Simulation summary

Ca6TiS8 (Fm-3m) | PET-OMat-S (machine-learned potential) | volume of the unit cell: 1439 Å³ | number of atoms in the cell: 60
InGa2As3 (C2) | PBEsol | cell volume: 584.8 Å³ | number of formula units Z: 4
Zr2Pd2LiAg (Amm2) | r²SCAN | cell volume: 211.7 Å³ | number of formula units Z: 2 | volume per atom: 17.64 Å³
B4NP2Sb (P3m1) | PET-OMat-S (machine-learned potential) | volume of the conventional unit cell (Z = 1): 95.39 Å³ | volume per atom: 11.92 Å³
LiAlO2 (lithium aluminate) (I-42d) | MACE-MPA-0+D3(BJ) (machine-learned potential) | unit cell volume: 162.9 Å³ | number of atoms in the cell: 16 | volume per atom: 10.18 Å³
K2NiF5 (P212121) | r²SCAN+U | unit cell volume: 455.4 Å³ | number of atoms in the cell: 32
Ta2SiSeTe (P3m1) | rev-vdW-DF2 | volume of the unit cell: 108.4 Å³ | number of atoms in the cell: 5 | volume per atom: 21.68 Å³
Mg3Zn3S2Te2Se2 (Cm) | r²SCAN+D3(BJ)+SOC | volume of the unit cell: 597.7 Å³ | number of formula units Z: 2
ZrNbN2 (P4/mmm) | optB88-vdW | unit cell volume (Z = 1): 45.88 Å³
ScCuSi (Pnma) | r²SCAN | volume of the conventional unit cell: 187.1 Å³ | number of atoms in the cell: 12
InGaTe2 (I4/mcm) | PBEsol | cell volume V: 455.4 Å³ | number of formula units Z: 4
HfZrO4 (Pban) | r²SCAN | unit cell volume: 133.5 Å³ | number of atoms in the cell: 12 | volume per atom: 11.12 Å³
BaNi3Ge2 (P63/mmc) | r²SCAN | unit cell volume: 212.6 Å³ | number of formula units Z: 2
Li2CdSiTeSe3 (Cm) | r²SCAN | unit-cell volume (16 atoms): 406.9 Å³
YCrO4 (yttrium chromate(V)) (P21/c) | r²SCAN+U | unit cell volume: 293.8 Å³ | number of formula units Z: 4
TlInS2 (thallium indium disulfide) (R-3m) | r²SCAN | conventional cell volume (hexagonal axes, Z = 3): 291.0 Å³ | volume per atom: 24.25 Å³
GaAl2BN4 (I-4) | r²SCAN | cell volume (Z = 2): 150.0 Å³
CaCdSbI (R-3m) | r²SCAN+rVV10 | unit cell volume (hexagonal axes, 24 atoms): 798.2 Å³
Zr2GeSiO8 (Cmm2) | PBEsol | unit cell volume (24 atoms): 254.5 Å³
VO2 (vanadium dioxide) (I41/amd) | PET-OMat-S (machine-learned potential) | cell volume (12 atoms): 136.9 Å³
β-tin nitride | PBEsol | cell volume (Z = 2): 230.7 Å³
CaMgO2 (Pmmn) | r²SCAN+rVV10 | conventional cell volume (Z = 2): 91.92 Å³
Sr2TiReO6 (P4/mmm) | HSE06 | volume of the unit cell (Z = 1): 121.5 Å³ | volume per atom: 12.15 Å³
V4MoC5 (I4/m) | r²SCAN | cell volume V: 184.4 Å³ | number of atoms in the cell: 20